Computed values

Task: estimate the HSE result for a H interstitial defect in monoclinic BaSi(PO₄)₂ [C2/m].
Answer: transition level (+1/-1) above Ev 4.51 eV and transition level (+1/-1) below Ec 2.88 eV

Q: What does r²SCAN with HSE06 band edges give for a H interstitial defect in monoclinic Sr₅Ga₆O₁₄ [P2₁/c]?
A: The transition level (+1/-1) above Ev is 3.63 eV and the transition level (+1/-1) below Ec is 1.13 eV.

Task: estimate the HSE result for a substitutional Sn atom in cubic diamond (C).
Answer: donor level (+1/0) above Ev 0.24 eV and donor level (+1/0) below Ec 5.07 eV

Q: What does r²SCAN with HSE06 band edges give for a N interstitial in monoclinic Ga₃AlN₄ [Cm]?
A: The double donor level (+2/+1) above Ev is 0.35 eV, the double donor level (+2/+1) below Ec is 3.38 eV, the donor level (+1/0) above Ev is 2.10 eV, the donor level (+1/0) below Ec is 1.63 eV, the acceptor level (0/-1) above Ev is 2.72 eV and the acceptor level (0/-1) below Ec is 1.01 eV.

Task: estimate the HSE result for Lu on Hf's site next to Mg on Hf's site in monoclinic HfO2 [P21/c] (remark: the host may rearrange around Lu_Hf–Mg_Hf(0); the host may rearrange around Lu_Hf–Mg_Hf(-1)).
Answer: acceptor level (0/-1) above Ev 1.03 eV and acceptor level (0/-1) below Ec 4.66 eV

Q: What does HSE give for a vacancy on the Se sublattice in tetragonal AgAl₃As₂Se₂ [P4̄m2]?
A: The transition level (+2/0) above Ev is 0.31 eV, the transition level (+2/0) below Ec is 1.75 eV, the acceptor level (0/-1) above Ev is 1.19 eV, the acceptor level (0/-1) below Ec is 0.87 eV, the double acceptor level (-1/-2) above Ev is 1.81 eV and the double acceptor level (-1/-2) below Ec is 0.25 eV.

Q: What does DD-RSH-CAM give for an In-for-Sb substitution in orthorhombic Sb₂Se₃ (4c (0.36, 0.25, 0.96)) (remark: further charges may be stable)?
A: The transition level (0/-2) above Ev is 1.20 eV and the transition level (0/-2) below Ec is 0.18 eV.

Task: estimate the DD-RSH-CAM result for a Cu interstitial in trigonal CaCu₂S₂ [P3̄m1].
Answer: donor level (+1/0) above Ev 2.72 eV and donor level (+1/0) below Ec 0.24 eV

Task: estimate the PBE0 result for the Mg–S complex (Mg_Al–S_N) in AlN.
Answer: donor level (+1/0) above Ev 0.65 eV

Task: estimate the r²SCAN with HSE06 band edges result for a Mg-for-Si substitution in 3C-SiC (remark: further charges may be stable).
Answer: double acceptor level (-1/-2) above Ev 1.39 eV and double acceptor level (-1/-2) below Ec 0.84 eV

Task: estimate the r²SCAN+rVV10 with HSE06 band edges result for Cu on the Th site in orthorhombic TlCuThSe₃ [Cmcm] (remark: further charges may be stable).
Answer: transition level (+1/-1) above Ev 0.23 eV, transition level (+1/-1) below Ec 2.03 eV, double acceptor level (-1/-2) above Ev 0.80 eV, double acceptor level (-1/-2) below Ec 1.46 eV, triple acceptor level (-2/-3) above Ev 0.85 eV and triple acceptor level (-2/-3) below Ec 1.41 eV

Q: What does HSE give for a vacancy on the Si sublattice in triclinic Pr₅Si₂O₈(SeO₃)₃F [P1̄] (Wyckoff 2i, at 0.12 0.72 0.38 in direct coordinates) (remark: further charges may be stable; 4f levels left out)?
A: The transition level (-2/-4) above Ev is 3.03 eV and the transition level (-2/-4) below Ec is 2.55 eV.

Q: What does HSE give for a N-for-O substitution in a-LaAlO (atomic ratio La:Al:O = 20:20:60) (averaged over sites) (remark: this method failed its lab check; a learned potential made the glass)?
A: The donor level (+1/0) above Ev is 1.93 eV, the donor level (+1/0) below Ec is 3.34 eV, the acceptor level (0/-1) above Ev is 1.98 eV, the acceptor level (0/-1) below Ec is 3.29 eV, the transition level (+1/-1) above Ev is 1.96 eV and the transition level (+1/-1) below Ec is 3.31 eV.

Task: estimate the HSE result for a Mg-for-Cu substitution in monoclinic Cu₃Ga₃Te₄Se₂ [C2] (4c (0.04, 0, 0.29)).
Answer: donor level (+1/0) above Ev 1.31 eV and donor level (+1/0) below Ec 0.00 eV

Task: estimate the r²SCAN with HSE06 band edges result for a vacancy on the O sublattice in enstatite (MgSiO₃) (8c (0.17, 0.2, 0.72)) (remark: further charges may be stable).
Answer: transition level (+2/0) above Ev 3.30 eV and transition level (+2/0) below Ec 3.46 eV

Q: What does HSE give for a Pr-for-Na substitution in monoclinic Rb₂Na₃ReO₆ [C2/m] (4h site at (0, 0.17, 0.5)) (remark: further charges may be stable; 4f levels left out)?
A: The double donor level (+2/+1) above Ev is 2.62 eV and the double donor level (+2/+1) below Ec is 0.92 eV.

Q: What does HSE give for an As-for-Ge substitution in monoclinic KGeH₃ [P2₁/m]?
A: The transition level (+1/-1) above Ev is 2.06 eV and the transition level (+1/-1) below Ec is 1.05 eV.

Q: What does r²SCAN with HSE06 band edges give for a Ho-for-Cd substitution in orthorhombic CdGaON [Pca2₁] (remark: 4f levels left out)?
A: The donor level (+1/0) above Ev is 1.63 eV and the donor level (+1/0) below Ec is 0.02 eV.

Q: What does PBE0 give for the Si–vacancy complex (Si_Al–V_Al) in alpha-Al₂O₃ [R3̄c] (remark: Si_Al–v_Al(-4) may not be converged; Si_Al–v_Al can rearrange into a lower defect)?
A: The transition level (-2/-4) above Ev is 8.42 eV.

Q: What does HSE give for a Ta interstitial in triclinic Bi₇Ta₃O₁₈ [P1]?
A: The transition level (+5/+3) above Ev is 2.87 eV, the transition level (+5/+3) below Ec is 0.79 eV, the transition level (+3/+1) above Ev is 2.91 eV and the transition level (+3/+1) below Ec is 0.75 eV.

Q: What does r²SCAN with HSE06 band edges give for Mo on Li's site in ferroelectric LiTaO3 [R3c] (remark: further charges may be stable)?
A: The transition level (+5/+4) above Ev is 2.54 eV, the transition level (+5/+4) below Ec is 2.84 eV, the transition level (+4/+3) above Ev is 2.80 eV, the transition level (+4/+3) below Ec is 2.58 eV, the triple donor level (+3/+2) above Ev is 3.13 eV and the triple donor level (+3/+2) below Ec is 2.25 eV.

Q: What does r²SCAN+rVV10 with HSE06 band edges give for a Cl-for-S substitution in orthorhombic Ba₄SeS₃ [Cmmm] (Wyckoff position 4e at (0.25, 0.25, 0)) (remark: further charges may be stable)?
A: The donor level (+1/0) above Ev is 2.96 eV and the donor level (+1/0) below Ec is 0.04 eV.

Q: What does r²SCAN with HSE06 band edges give for a C-for-O substitution in tetragonal CaAu₂O₄ [I4₁/a]?
A: The acceptor level (0/-1) above Ev is 2.62 eV, the acceptor level (0/-1) below Ec is 0.73 eV, the double acceptor level (-1/-2) above Ev is 3.12 eV and the double acceptor level (-1/-2) below Ec is 0.23 eV.

Task: estimate the r²SCAN with HSE06 band edges result for Mg on Al's site in Ag2Al2Se3S [C2].
Answer: acceptor level (0/-1) above Ev 0.20 eV and acceptor level (0/-1) below Ec 2.30 eV